{"compound": "cubic Laves phase NbCr₂", "method": "DFT-LDA", "volume of the conventional unit cell (Z = 8) [Å³]": 318.0}
{"compound": "Tm3Cu4Si4", "space_group": "Immm", "method": "r²SCAN", "unit cell volume [Å³]": 354.0, "number of atoms in the cell": 22}
{"compound": "MgSnZn₂O₄", "space_group": "P1", "method": "SevenNet-l3i5 (machine-learned potential)", "unit-cell volume (Z = 1) [Å³]": 110.6}
{"compound": "Sn₂GeSi", "space_group": "P2₁/m", "method": "r²SCAN", "unit cell volume (8 atoms) [Å³]": 223.4, "volume per atom [Å³]": 27.93}
{"compound": "MoRe", "space_group": "R-3m", "method": "GGA-PBE", "volume of the unit cell (hexagonal axes, 6 atoms) [Å³]": 92.49}
{"compound": "Ag7ZrF15", "space_group": "Cm", "method": "HSE", "cell volume (46 atoms) [Å³]": 712.5, "volume per atom [Å³]": 15.49}
{"compound": "PbCdSe₂", "space_group": "Pmn2₁", "method": "PET-MAD-S 1.6 (machine-learned potential)", "unit cell volume (8 atoms) [Å³]": 218.6}
{"compound": "K₃RbLi₂Bi₂", "space_group": "Pm", "method": "GGA-PBEsol", "unit cell volume [Å³]": 298.7, "number of formula units Z": 1}
{"compound": "PtIr3SiGe3", "space_group": "Pm", "method": "GGA-PBE", "unit-cell volume (Z = 1) [Å³]": 126.5}
{"compound": "TeSe3", "space_group": "R-3c", "method": "PET-OMat-S (machine-learned potential)", "unit cell volume (hexagonal axes, 24 atoms) [Å³]": 605.0}
{"compound": "Mo₃N₂", "space_group": "R-3m", "method": "MS0", "volume of the conventional unit cell (hexagonal axes) [Å³]": 167.6, "number of atoms in the cell": 15, "volume per atom [Å³]": 11.18}
{"compound": "GdZr₄C₅", "space_group": "P4/nmm", "method": "r²SCAN", "unit cell volume [Å³]": 274.6, "number of atoms in the cell": 20}